We ran DFT (r2SCAN) on monoclinic InPO₄·2H₂O (for T = 300 K) and found that its a-axis lattice thermal conductivity of a single 100 nm grain is 1.8 W/mK and its κL along c in a single 100 nm grain is 1.8 W/mK.